Calculated properties

Q: What does r²SCAN+U shifted to the HSE06 gap give for MgMn₂O₄ in I4₁/a, #88?
A: The ordinary refractive index at 589 nm is 2.08 and the refractive index along the c axis at 589 nm is 2.34.

Task: estimate the r2SCAN result for ZrTi2Ru in Immm (remark: metallic, and in good metals electrons carry most of the heat).
Answer: bulk/shear modulus ratio 1.95, speed of sound (longitudinal) 5.86 km s⁻¹, transverse acoustic velocity 3.23 km s⁻¹, Debye-averaged speed of sound 3.60 km s⁻¹, Debye temperature 415 K and minimum lattice contribution to the thermal conductivity 1.0 W/m·K

Q: What does r2SCAN give for CaGe in Cmcm, #63?
A: The volume per atom is 25 Å³/atom.

Q: What does r²SCAN+rVV10 give for CsBiMgBr₆ in P312, #149?
A: The ΔHf is -1.4 eV atom⁻¹.

Task: estimate the r2SCAN result for Zn₃N₂ in Ia-3, #206.
Answer: D_calc 6.49 g/cm³, formation energy with respect to competing phases -23 meV per atom and cohesive energy 2.83 eV atom⁻¹
In experiments on Zn3N2 (Ia-3), the density is 6.22 g/cm³ (cubic, 298 K).

Q: What does HSE06 give for the Nb-N pair (Nb_Zr–N_O) in monoclinic ZrO₂ (remark: N_O–Nb_Zr(+5) may not be converged)?
A: The total magnetic moment in charge state +5 is 1 μB.

Q: What does HSE06 give for ZrNiSi₂ in Cmcm, #63?
A: The density of states N(E) averaged over approximately EF ± 0.2 eV is 0.156 states/eV per atom.

Q: What does r²SCAN+D4 give for HgNO₂ in P2₁/c, #14?
A: The net magnetization is 0.0 μB per atom.

Task: estimate the r²SCAN with HSE06 band edges result for O vacancy in tetragonal YOF in P4/nmm (in the growth that favours it most) (remark: further charges may be stable).
Answer: defect formation energy of the +2 charge state for EF at the valence band edge -8.10 eV, defect formation energy of the +1 charge state for EF at the valence band edge -3.99 eV, defect formation energy of the 0 charge state for EF at the valence band edge 0.62 eV, defect formation energy of the -1 charge state for EF at the valence band edge 6.56 eV and defect formation energy of the -2 charge state for EF at the valence band edge 12.70 eV

Q: What does r2SCAN give for alpha-ZnP2 in P43212?
A: The Fröhlich coupling constant α for electrons is 0.254, the binding energy of the electron polaron is 8.3 meV, the effective mass of the electron polaron is 1.1 mₑ, the Frohlich coupling strength for holes is 0.158, the hole-polaron binding energy Eb is 5.2 meV and the hole-polaron mass m_pol is 0.55 mₑ.

Task: estimate the r²SCAN with HSE06 band edges result for interstitial H in Ga7BN8 in Cm.
Answer: (+1/-1) transition level above the valence band 2.63 eV and (+1/-1) transition level below the conduction band 0.77 eV

Task: estimate the r2SCAN result for La₃Sc₅O₁₂ in Ia-3d, #230.
Answer: O NQCC (absolute value) 0.667 MHz and frequency of the uppermost O NQR line 0.181 MHz

Q: What does r²SCAN with HSE06 band edges give for substitutional N on the O site (N_O) in cubic In₂Ge₂O₇ (crystallographic site 8a located at 0.12, 0.12, 0.12) (remark: further charges may be stable)?
A: The zero-phonon line energy E_ZPL for capture of an electron by the defect with charge 0 is 2.22 eV, the reorganisation energy λ for electron capture by a centre of charge 0 is 1.04 eV, the mean phonon energy ħω for electron capture at q = 0 is 58 meV, the lower bound on the Huang–Rhys factor S for electron capture in charge state 0 is 18.0, the classical electron capture barrier ΔEb (initial charge 0) is 0.34 eV and the PL peak position for radiative electron capture by the 0 charge state is 1.18 eV.

Q: What does r2SCAN give for the (102) surface of Zr6ON2 in Pnnm?
A: The E_vac − EF is 2.9 eV.

Task: estimate the r²SCAN+rVV10 result for Al₁₁O₁₅N in P1, #1.
Answer: bulk modulus B 223 GPa

Q: What does HSE06 give for AlSb in Pm-3n, #223?
A: The calculated energy band gap is 1.3 eV.
Measurements on AlSb (F-43m) find a band gap of 1.58 eV (indirect).

Q: What does r²SCAN+rVV10 give for TiSbS₃ in Pnma, #62?
A: The Sb NQCC (absolute value) is 294 MHz and the frequency of the uppermost Sb NQR line is 87.2 MHz.

Q: What does r2SCAN give for Mn₂FeGa₂Al in Pmm2, #25?
A: The bulk modulus B is 114 GPa.

Task: estimate the r²SCAN shifted to the HSE06 gap result for CaCuAs in P6₃/mmc, #194.
Answer: calculated absorption threshold measured from the band-gap energy 0.82 eV, direct absorption onset at α = 10 μm⁻¹ 2.20 eV, direct absorption coefficient at 589 nm 7.2 per μm and photovoltaic efficiency limit of a 0.5 μm film from direct optical transitions 7.9 %

Task: estimate the r2SCAN result for MnPd₆Au in P4/mmm, #123.
Answer: EFG tensor eigenvalue Vzz for Mn -0.42 ×10²¹ V/m², Mn quadrupolar asymmetry parameter ηQ 0.00, Mn NQCC (absolute value) 3.35 MHz and frequency of the uppermost Mn NQR line 1.00 MHz

Q: What does r2SCAN give for Zn2SiO5 in Imm2?
A: The lattice vibrational free energy at 50 K is 79 meV per atom, the lattice vibrational free energy at 100 K is 77 meV per atom, the lattice vibrational free energy at 200 K is 68 meV per atom, the lattice vibrational free energy at 298 K is 51 meV per atom, the lattice vibrational free energy at 600 K is -32 meV per atom and the lattice vibrational free energy at 1000 K is -195 meV per atom.

Task: estimate the r2SCAN result for the 193Ir Mössbauer resonance in LaTaIr₂Al in I-4m2, #119.
Answer: Ir Mössbauer shift δ (w.r.t. Ir metal) 2.15 mm/s

Task: estimate the r²SCAN+rVV10 result for KTcBr₃ in C2/m, #12.
Answer: E_hull 100 meV per atom, cohesive energy 3.45 eV atom⁻¹ and D_calc 4.03 g/cm³

Q: What does r2SCAN give for non-crystalline Fe-Zr-P (20 at.% Zr and 17 at.% P, balance Fe) (remark: a learned potential made the glass)?
A: The vibrational specific heat (harmonic, T = 100 K) is 0.232 J/g·K, the vibrational specific heat (harmonic, T = 150 K) is 0.311 J/g·K, the vibrational specific heat (harmonic, T = 200 K) is 0.351 J/g·K, the vibrational specific heat (harmonic, T = 250 K) is 0.374 J/g·K, the vibrational specific heat (harmonic, T = 300 K) is 0.388 J/g·K and the vibrational specific heat (harmonic, T = 400 K) is 0.402 J/g·K.